Calculated properties

r²SCAN gives CaGe2IrRh in I-4m2, No. 119 a volume of the conventional unit cell of 179.0 Å³ and a number of atoms in the cell of 10. r²SCAN predicts that As4S12Si3 in P23, No. 195 has a volume of the conventional unit cell (Z = 1) of 681.1 Å³ and a volume per atom of 35.85 Å³.